Calculated properties

Compound  Symmetry  System  Method  Result
diamond cubic Si  Fd-3m  B on Si's site next to S on Si's site  DFT (r2SCAN)  E(d = 3.85 Å) − E(nearest pair) for q = +1 (lowest found) 0.00 eV; E(d = 4.52 Å) − E(nearest pair) for q = +1 (lowest found) 0.13 eV; E(d = 5.45 Å) − E(nearest pair) for q = +1 (lowest found) 0.22 eV
gallium mononitride (GaN)  -  S–P complex (SN–PN)  DFT (r2SCAN)  E(d = 4.5 Å) − E(nearest pair) for q = +1 (lowest found) -0.06 eV
4H-carborundum  -  Sc–P complex (ScSi–PC)  DFT (r2SCAN)  E(d = 3.15 Å) − E(nearest pair) for q = 0 (lowest found) -0.27 eV; E(d = 3.61 Å) − E(nearest pair) for q = 0 (lowest found) 0.13 eV; E(d = 4.4 Å) − E(nearest pair) for q = 0 (lowest found) 0.31 eV